Calculated properties

When Ti8Co3Ni [C2/m] is calculated with HSE06 (remark: another spin order may be lower), the magnetic moment is 2.39 μB per formula unit.
We ran BLYP on Ga2Ni3IrMn2 [P-4m2] and found that its magnetic moment is 8.11 μB per formula unit.
When Fe2Th2Ge2N [C2/m] is calculated with r²SCAN, the magnetic moment is 5.22 μB per formula unit.
We ran r²SCAN+rVV10 on Mn3O8H4 [P1] and found that its magnetic moment is 3.0 μB per formula unit.
When Pt2CoMo [Cmcm] is calculated with r²SCAN-L (remark: other calculations of this phase find no net moment), the magnetic moment is 1.66 μB per formula unit.
We ran r²SCAN+U on TiNi3O5 [P-3] and found that its magnetic moment is 0.00 μB per formula unit.
When PdNa2TeS [Cm] is calculated with rev-vdW-DF2, the magnetic moment is 0.00 μB per formula unit.
We ran r²SCAN on AgCoLa3 [Pnma] and found that its magnetic moment is 0.00 μB per formula unit.
When ScZrNb13 [I4mm] is calculated with r²SCAN (remark: the magnetic order is undecided), the magnetic moment is 0.53 μB per formula unit.
When RuSF [P3m1] is calculated with LDA, the magnetic moment is 0.16 μB per formula unit.
We ran r²SCAN on Co2FeSc3 [P4/mmm] and found that its magnetic moment is 2.56 μB per formula unit.
We ran r²SCAN+rVV10 on HfBr2F2 [P4/mmm] and found that its magnetic moment is 0.00 μB per formula unit.